Simulation summary

crystal	symmetry	case	theory	greatest distance moved by any host atom [Å]
Sr2Au3Bi	Fmmm, #69	neutral interstitial Au, 36-atom cell	DFT-r2SCAN	0.452